{"formula": "F6NiPd", "sg": "R-3, rhombohedral", "xc": "r2SCAN+U", "computed band gap [eV]": 2.1}
{"formula": "L12 Rh3Ti", "xc": "r²SCAN", "interband ε2 (0.5 eV)": 30, "interband ε2 (0.75 eV)": 34, "interband ε2 (1 eV)": 55, "interband ε2 (1.25 eV)": 45, "interband ε2 (1.5 eV)": 44, "interband ε2 (2 eV)": 42}
{"formula": "BiPd8Sb2", "sg": "P-1, triclinic", "xc": "r²SCAN", "bulk modulus [GPa]": 142}
{"formula": "CsHfKSe3", "sg": "C2/c, monoclinic", "xc": "r2SCAN+rVV10", "quadrupole coupling size (K) [MHz]": 1.69, "highest NQR line (K) [MHz]": 0.940, "field gradient Vzz (Hf) [×10²¹ V/m²]": -9.42, "field gradient's asymmetry (Hf)": 0.46, "quadrupole coupling size (Hf) [MHz]": 767, "highest NQR line (Hf) [MHz]": 161}
{"formula": "Bi2GeLa4", "sg": "I-42d, tetragonal", "xc": "r2SCAN+rVV10", "magnetisation [T]": 0.087, "spin polarisation at Fermi level [%]": 18}
{"formula": "AgAuCl2I2", "sg": "C2/c, monoclinic", "xc": "r2SCAN+rVV10", "electron effective mass [electron masses]": 1.20}
{"formula": "FePt6Rh", "sg": "P4/mmm, tetragonal", "xc": "r²SCAN", "mean interband ε2 from 800 to 2500 nm": 61}
{"formula": "FePd (001)/Ga2AsP (001) [zincblende (100)]", "xc": "r2SCAN+rVV10 with HSE06 band edges", "remark": "this method failed a lab check: a barrier's change between two metals on one substrate", "electron barrier [eV]": 1.49, "hole barrier [eV]": 0.268}